[r²SCAN+rVV10] BaCuN (Cmcm): unit cell volume = 255.4 Å³, number of atoms in the cell = 12